Calculated properties

When orthorhombic CrVO4 is calculated with a learned potential, quasi-harmonic to first order, on a structure that the potential relaxed and DFT didn't, the mean linear thermal expansion at 300 K by a learned potential is 4.3 10⁻⁶/K, the mean linear thermal expansion from 300 to 1000 K by a learned potential is 5.8 10⁻⁶/K, the mean Grüneisen parameter at 300 K by a learned potential is 0.52, the thermal pressure coefficient at 300 K by a learned potential is 1.33 MPa/K, the thermal expansion along a at 300 K by a learned potential is 3.4 10⁻⁶/K and the thermal expansion along b at 300 K by a learned potential is 3.8 10⁻⁶/K.

We ran r2SCAN on HfTaO3N (P21) (evaluated at temperature T = 300 K) and found that its lattice thermal conductivity is 13 W/(m K), its isotopically pure lattice thermal conductivity is 13 W/(m K), its lattice thermal conductivity in 100 nm grains is 7.9 W/(m K), its lattice thermal diffusivity is 4.8 mm²/s, its isochoric heat capacity is 2.72 MJ/(m³ K) and its heat capacity weighted anharmonic linewidth percent of frequency is 1.2.

When IrAlSi (Amm2) is calculated with r2SCAN, the resistivity times mean free path along worst axis is 27.8 ×10⁻¹⁶ Ω m².

We ran r2SCAN on Ba3TeO6 (R-3) and found that its elastic constant (C15) is 5.5 GPa.

When a (001) slab of Rh3Ga5 (P-1) (Ga termination above Rh) is calculated with r2SCAN, the work function is 4.36 eV.

When Au2HgIn2Sn (R3m) is calculated with r2SCAN with the coupling to phonons, the Sommerfeld coefficient γ in r2SCAN is 7.98 mJ/(mol K²).

We ran GW (G0W0@HSE06) on cubic perovskite LaCuO3 and found that its quasiparticle weight at valence top is 0.74 and its quasiparticle weight at conduction bottom is 0.70.

We ran r2SCAN on a chemically disordered alloy of Y6W0.25Te0.75O12 (R-3) and found that its mixing energy is 0.0 meV/atom, its interaction parameter is 0.003 eV per shared site, its density is 5.59 g/cm³ and its volume above Vegard's law is 0.0 %.

When Rb4Au3Br (Im-3m) is calculated with G0W0@r2SCAN, the theoretical excess of the least direct gap over the band gap by G0W0, before the exciton is 0.00 eV.

We ran r2SCAN on a (10-17) slab of ScZrC2 (R-3m) and found that its surface energy is 1.82 J/m2.

We ran r2SCAN on FePt3Be2 (P4/mmm) and found that its volume is 12.2 Å³/atom.

When ScMoAl2 (Immm) is calculated with r2SCAN, the mean Bader charge (Sc) is 1.36 e, the mean Bader charge (Mo) is -1.29 e and the mean Bader charge (Al) is -0.04 e.

We ran r2SCAN+rVV10 with HSE06 band edges on a substitutional Li impurity at the Cd site in hexagonal CsCdBr3 (remark: further charges may be stable) and found that its transition level above valence band (0/-1) is 1.21 eV and its transition level below conduction band (0/-1) is 2.91 eV.

We ran rev-vdW-DF2 on SrCaSbI (R3m) and found that its density is 4.28 g/cm³ and its energy above competing phases is 23 meV/atom.

When Li3H3I2ClBr3 (Cm) (under biaxial strain of +1% in the (001) plane) is calculated with PBEsol, the lowest optical phonon at the zone centre (negative if imaginary) is 26.80 cm⁻¹, the mean electronic relative permittivity is 3.204 and the long-wavelength refractive index (mean over directions) is 1.790.

When Ca2VO3 (P-3m1) (evaluated at temperature T = 300 K) is calculated with r2SCAN+U, the lattice thermal conductivity (a) is 27 W/(m K), the lattice thermal conductivity (b) is 27 W/(m K) and the lattice thermal conductivity (c) is 24 W/(m K).